First-principles data

When triclinic Ge3Si13 (space group No. 1) is calculated with r2SCAN, the elastic constant (C44) is 68.8 GPa, the elastic constant (C55) is 62.0 GPa, the elastic constant (C66) is 68.8 GPa, the elastic constant (C14) is -3.3 GPa, the elastic constant (C15) is -12.4 GPa and the elastic constant (C16) is -4.9 GPa.